orthorhombic Sr2SnBi2 (space group Immm, orthorhombic); r2SCAN+rVV10; cell volume V 342.7 Å³; number of formula units Z 2; volume per atom 34.27 Å³
LaP2O6F (space group P-1); r2SCAN+rVV10; conventional cell volume (20 atoms) 264.4 Å³
hexagonal SnCd3Br8 (space group P-6m2, hexagonal); rev-vdW-DF2; unit cell volume 387.4 Å³; number of atoms in the cell 12
C16H19FO (space group P21); r2SCAN+rVV10; unit cell volume 607.5 Å³; number of atoms in the cell 74; volume per atom 8.210 Å³
cubic PtPd (space group Fd-3m, cubic); EAM (force field); cell volume (32 atoms) 471.2 Å³
orthorhombic NbSe5 (space group Cmcm, orthorhombic); r2SCAN+rVV10; unit cell volume (Z = 4) 598.3 Å³
HfZrMo2Si2 (space group Pmn21); DFT-PBEsol; unit cell volume 196.0 Å³; number of atoms in the cell 12; volume per atom 16.34 Å³
cubic BaB6 (barium boride) (space group Pm-3m, cubic); DFT-r2SCAN; unit cell volume 77.70 Å³; number of atoms in the cell 7
rhombohedral Si5CSn4 (space group R3m, rhombohedral); DFT-PBEsol; cell volume V (hexagonal axes) 698.0 Å³; number of formula units Z 3; volume per atom 23.27 Å³
CoGa2S4 (space group I-4); DFT-r2SCAN; conventional cell volume 289.4 Å³; number of atoms in the cell 14
rock-salt PbSe (space group Fm-3m); DFT-PBE; volume of the conventional unit cell 240.4 Å³; number of formula units Z 4
rhombohedral K2NaYI6 (space group R3, rhombohedral); DFT-PBEsol; conventional cell volume (hexagonal axes, 30 atoms) 1263 Å³
hexagonal CuCo5 (space group P-62m, hexagonal); DFT-PBEsol; unit-cell volume 63.08 Å³; number of atoms in the cell 6
trigonal Ag7In3 (space group P3m1, trigonal); DFT (LDA); cell volume 181.0 Å³; number of atoms in the cell 10; volume per atom 18.10 Å³
SrLaNiRuO6 (space group Pc); DFT-r2SCAN; unit cell volume 241.8 Å³; number of formula units Z 2
tetragonal MnHfO2F2 (space group I4_1md, tetragonal); r2SCAN+U; conventional cell volume (24 atoms) 311.5 Å³
Li3In (space group I4/mmm); DFT-PBEsol; unit cell volume 143.2 Å³; number of formula units Z 2
trigonal AlBN2 (space group P3m1, trigonal); DFT-PBEsol; volume of the unit cell (4 atoms) 32.85 Å³
monoclinic ZnTi5N6 (space group C2/m, monoclinic); DFT-r2SCAN; cell volume 229.0 Å³; number of formula units Z 2
Ho3RhO6 (space group R-3); DFT-r2SCAN; cell volume V (hexagonal axes) 804.6 Å³; number of formula units Z 6
rhombohedral YZn3N3 (space group R-3m, rhombohedral); DFT-HSE06; cell volume V (hexagonal axes) 518.3 Å³; number of formula units Z 6; volume per atom 12.34 Å³
rhombohedral NaMg4As3 (space group R-3m, rhombohedral); r2SCAN+rVV10; cell volume (hexagonal axes, 24 atoms) 549.1 Å³; volume per atom 22.88 Å³
cubic TiTaMn4 (space group F-43m, cubic); DFT-r2SCAN; cell volume (Z = 4) 325.9 Å³
MgGeAs2 (space group I-42d); DFT-PBE; unit cell volume 408.7 Å³; number of atoms in the cell 16; volume per atom 25.54 Å³
monoclinic Cu4Al2InBS8 (space group C2, monoclinic); DFT-PBEsol; volume of the unit cell (Z = 2) 561.5 Å³
monoclinic BaSrCu2S3 (space group P2_1/m, monoclinic); DFT-r2SCAN; unit cell volume 1244 Å³; number of atoms in the cell 56
cubic Na3ScI6 (space group Fm-3m, cubic); DFT-PBE; volume of the conventional unit cell 1700 Å³; number of formula units Z 4
tetragonal CoNiPt2 (space group P4/mmm, tetragonal); DFT-r2SCAN; volume of the unit cell (4 atoms) 52.88 Å³; volume per atom 13.22 Å³
tetragonal SnS2 (stannic sulfide) (space group I-42d, tetragonal); MACE-MPA-0 (machine-learned potential); volume of the conventional unit cell (Z = 4) 356.8 Å³
tetragonal La3ZnCd2 (space group P4/mmm, tetragonal); DFT-r2SCAN; unit cell volume 173.7 Å³; number of formula units Z 1; volume per atom 28.94 Å³
orthorhombic K2CuP (space group Cmcm, orthorhombic); DFT-r2SCAN; unit cell volume (16 atoms) 416.2 Å³
orthorhombic CdTiO3 (cadmium metatitanate) (space group Pnma, orthorhombic); DFT-HSE06; unit cell volume (20 atoms) 218.0 Å³